First-principles data

Formula & Symmetry & Theory & Remark & Result \\
\hline
ThIn & P-62m & r2SCAN & - & net moment per formula unit 0.00 μB \\
Ru2FePb & Fm-3m & WC & another spin order may be lower & total magnetic moment 4.20 μB/formula unit \\
Th3Ir4Si4 & Immm & r2SCAN & - & magnetic moment 0.00 μB/formula unit \\
Pb2Si3O8 & I-43m & r2SCAN & - & total spin moment per formula unit 0.00 μB \\
Cd2Ta2O6Se & Fd-3m & r2SCAN & - & total moment μ_tot 0.00 μB per formula unit \\
MoFeSi & P-62m & r2SCAN & - & net magnetic moment per f.u. 2.62 Bohr magnetons \\
Pt3AuInBi2Te & P3m1 & r2SCAN & - & total magnetic moment 0.00 μB per formula unit \\
SrCoO2F & Pna21 & r2SCAN+U & - & magnetic moment per formula unit 0.00 μB \\